At the r2SCAN level, KFe2As2 (I4/mmm) shows a unit cell volume of 216.7 Å³ and a number of atoms in the cell of 10.

According to Stillinger-Weber (force field), Zn3CdS4 (P63mc) has a unit cell volume of 336.2 Å³ and a number of formula units Z of 2.

At the rev-vdW-DF2 level, YZrCu2 (Fm-3m) shows a unit cell volume (Z = 4) of 300.3 Å³.

At the PBE level, YAu2 (I4/mmm) shows a unit cell volume (Z = 2) of 127.6 Å³ and a volume per atom of 21.27 Å³.

According to r2SCAN, Ba5Mg4In (P4/mmm) has a unit cell volume (Z = 1) of 412.6 Å³ and a volume per atom of 41.26 Å³.

At the PBEsol level, Na3VTe4 (P-43m) shows a unit cell volume of 423.1 Å³, a number of formula units Z of 1 and a volume per atom of 52.89 Å³.

At the r2SCAN+rVV10 level, NiMnO2 (R-3m) shows a unit cell volume (hexagonal axes) of 116.2 Å³ and a number of formula units Z of 3.

At the PBEsol level, Ag2CuAl4 (Imm2) shows a unit cell volume (14 atoms) of 215.6 Å³.

According to r2SCAN, L12 Ni3Ge has a unit cell volume of 44.23 Å³ and a number of formula units Z of 1.

At the HSE06+D3 level, GeSi2 (R-3) shows a unit cell volume (hexagonal axes, 54 atoms) of 1068 Å³ and a volume per atom of 19.78 Å³.

According to PBE+D3(BJ), Hf3ZrSe3STe4 (Cm) has a unit cell volume of 632.8 Å³ and a number of formula units Z of 2.

At the vdW-DF2 level, MgZn3O4 (Cm) shows a unit cell volume of 208.0 Å³ and a number of formula units Z of 2.

According to PET-MAD-S 1.6 (machine-learned potential), Sr2SnGaSi (Pm) has a unit cell volume of 138.0 Å³ and a number of formula units Z of 1.

At the r2SCAN level, SrCd2As2 (P-3m1) shows a unit cell volume of 129.3 Å³ and a number of formula units Z of 1.

According to PBE, SrNi4In (F-43m) has a unit cell volume of 373.7 Å³ and a number of atoms in the cell of 24.

At the LDA level, Mg2Sc2Cu3Zn (P-4m2) shows a unit cell volume (Z = 1) of 120.7 Å³.